First-principles data

Ni6CuGa (P4/mmm) was studied in r²SCAN, where its maximum local magnetic moment equals 0.64 Bohr magnetons, its volume magnetization μ0M equals 0.39 T, its unsigned degree of spin polarisation at EF equals 52 % and its energy of the lowest non-ferromagnetic order relative to the ferromagnetic state equals 42 meV per magnetic atom. Sr3VSb3 (No. 64) was studied in r²SCAN (remark: the magnetic order is undecided), where its maximum local magnetic moment equals 2.07 Bohr magnetons, its volume magnetization μ0M equals 0.05 T and its energy of the lowest non-ferromagnetic order relative to the ferromagnetic state equals -1 meV per magnetic atom. Ba4Cu2Sc2O9 (Fmmm) was studied in r²SCAN, where its maximum local magnetic moment equals 0.23 Bohr magnetons, its volume magnetization μ0M equals 0.00 T and its energy of the lowest non-ferromagnetic order relative to the ferromagnetic state equals -4 meV per magnetic atom. Pd2CoGe (I4/mmm) was studied in r²SCAN, where its maximum local magnetic moment equals 2.04 Bohr magnetons, its volume magnetization μ0M equals 0.00 T, its unsigned degree of spin polarisation at EF equals 0.00 % and its energy of the lowest non-ferromagnetic order relative to the ferromagnetic state equals -11 meV per magnetic atom. Within r²SCAN, Cu2RuO3 (C2/m) (remark: the magnetic order is undecided) is found to have a maximum local magnetic moment of 0.92 Bohr magnetons, a volume magnetization μ0M of 0.17 T, an unsigned degree of spin polarisation at EF of 29 % and an energy of the lowest non-ferromagnetic order relative to the ferromagnetic state of -9 meV per magnetic atom. Cr3GaN (No. 115) was studied in r²SCAN, where its maximum local magnetic moment equals 2.43 Bohr magnetons, its volume magnetization μ0M equals 0.00 T, its unsigned degree of spin polarisation at EF equals 0.00 % and its energy of the lowest non-ferromagnetic order relative to the ferromagnetic state equals -236 meV per magnetic atom. U3TiGe5 (No. 193) was studied in r²SCAN, where its maximum local magnetic moment equals 2.09 Bohr magnetons, its volume magnetization μ0M equals 0.14 T, its unsigned degree of spin polarisation at EF equals 30 % and its energy of the lowest non-ferromagnetic order relative to the ferromagnetic state equals -31 meV per magnetic atom. GdBi6Ge5SbTe14 (No. 8) was studied in r2SCAN+rVV10 (remark: the magnetic order is undecided), where its maximum local magnetic moment equals 7.05 Bohr magnetons, its volume magnetization μ0M equals 0.09 T and its energy of the lowest non-ferromagnetic order relative to the ferromagnetic state equals 0.0 meV per magnetic atom. Within r²SCAN, Fe3Rh4Cd (No. 229) is found to have a maximum local magnetic moment of 3.50 Bohr magnetons, a volume magnetization μ0M of 1.38 T, an unsigned degree of spin polarisation at EF of 50 % and an energy of the lowest non-ferromagnetic order relative to the ferromagnetic state of 91 meV per magnetic atom. Within r²SCAN, Lu2In (P63/mmc) (remark: the magnetic order is undecided) is found to have a maximum local magnetic moment of 0.13 Bohr magnetons, a volume magnetization μ0M of 0.06 T, an unsigned degree of spin polarisation at EF of 36 % and an energy of the lowest non-ferromagnetic order relative to the ferromagnetic state of 1 meV per magnetic atom. Co2GaB (C2/c) was studied in r²SCAN (remark: the magnetic order is undecided), where its maximum local magnetic moment equals 0.93 Bohr magnetons, its volume magnetization μ0M equals 0.00 T, its unsigned degree of spin polarisation at EF equals 0.00 % and its energy of the lowest non-ferromagnetic order relative to the ferromagnetic state equals -9 meV per magnetic atom. Within r2SCAN+rVV10, TiP3N6 (No. 14) (remark: the magnetic order is undecided) is found to have a maximum local magnetic moment of 0.77 Bohr magnetons, a volume magnetization μ0M of 0.11 T and an energy of the lowest non-ferromagnetic order relative to the ferromagnetic state of 0.0 meV per magnetic atom.